HISS gives a film with its surfaces parallel to the (010) planes of Fe2P2O7 (thickness ~12 Å, Cr replacing the outermost Fe atoms) a calculated band gap of 4.35 eV.
r²SCAN predicts that PrIrIn5 (P4/mmm) has an electrons per atom (filled shells, Pr 5d) of 2.6, a band centre from the Fermi level (filled shells, Pr 5d) of -2.45 eV, an electrons per atom (filled shells, Ir 5d) of 8.2, a band centre from the Fermi level (filled shells, Ir 5d) of -2.69 eV, an electrons per atom (filled shells, In 5s) of 1.1 and a band centre from the Fermi level (filled shells, In 5s) of -5.86 eV.
HSE06+D3 predicts that ZrTeHI (R3m, No. 160) has a lowest optical phonon at the zone centre (negative if imaginary) of 94.34 cm⁻¹.
GGA-PBEsol predicts that CaSeO3 (P21/c) (+1.5% biaxial strain in the (010) plane) (remark: doubtful) has a hole mass (harmonic mean over directions) of 3.517 m_e.
PBEsol+U predicts that Li2CrF6 (P42/mnm) has a largest spin moment on one atom of 1.997 μB.
r2SCAN+rVV10 shifted to the HSE06 gap gives RbSrBeBr5 (C2/c, No. 15) a refractive index at long wavelengths of 1.70, an electronic permittivity of 2.88, a refractive index at 589 nm of 1.72, a birefringence at long wavelengths of 0.019, a birefringence at 589 nm of 0.020 and a Abbe number of 38.
r2SCAN+rVV10 predicts that amorphous Ge-doped HfO$_{2}$ (5 cation % Ge) (remark: a learned potential made the glass) has an electronic dielectric constant of 4.34 and a static dielectric constant of 20.2.
r²SCAN predicts that Sr2CaPd4Sn3 (P-4m2, No. 115) has an absorption of a small sphere in water (400 to 700 nm) of 28 μm²/μm³ and an absorption of a small sphere in water (700 to 1350 nm) of 7.9 μm²/μm³.
HSE predicts that CoRh2Te4 (C2/m) has a calculated band gap of 0.00 eV.
r²SCAN predicts that Zr6Rh5Pt (Immm, No. 71) has an electrons per atom (filled shells, Zr 4d) of 2.9, a band centre from the Fermi level (filled shells, Zr 4d) of -3.01 eV, an electrons per atom (filled shells, Rh 4d) of 8.3, a band centre from the Fermi level (filled shells, Rh 4d) of -3.19 eV, an electrons per atom (filled shells, Pt 5d) of 8.9 and a band centre from the Fermi level (filled shells, Pt 5d) of -4.41 eV.
r2SCAN with spin–orbit coupling gives mobile holes (h⁺) in HgSnS (P21/m, No. 11) (remark: The undoped crystal's own electrons and holes change the coefficient by 10 μV/K or more up to 10²⁰ per cm³ at 300 K, up to 10²⁰ at 600 K and up to 10²⁰ at 900 K, and the second set's often at heavier doping and lower temperature too. Those values hang on the overlap, and on giving electrons and holes the same relaxation time. r2SCAN can close a real gap. HSE06 gives these bands no gap) a Seebeck coefficient at 300 K (doping 1e+18 per cm³) of 50 μV/K, a Seebeck coefficient at 300 K (doping 1e+19 per cm³) of 53 μV/K, a Seebeck coefficient at 300 K (doping 1e+20 per cm³) of 63 μV/K and a Seebeck coefficient at 300 K (doping 1e+21 per cm³) of 19 μV/K.
r2SCAN+rVV10 predicts that CsKNa2I4 (P2/m, No. 10) has a mean electron mass of 0.33 m_e.
SOGGA predicts that Ba6Re2N6O (R-3, No. 148) has a net moment of 0.00 μB/atom.
r2SCAN shifted to the HSE06 gap gives Rb2PuO3 (C2/m, No. 12) a refractive index at long wavelengths of 1.91, an electronic permittivity of 3.65, a refractive index at 589 nm of 1.99, a birefringence at long wavelengths of 0.175, a birefringence at 589 nm of 0.257 and a Abbe number of 9.7.
r²SCAN predicts that Ti3Zn2In (P4/mmm, No. 123) has a bulk modulus of 109 GPa.
HLE17 predicts that the (010) surface plane of GaAlTe3 (Cc, No. 9) (18.9 Å thick) has a surface electron affinity of 5.18 eV.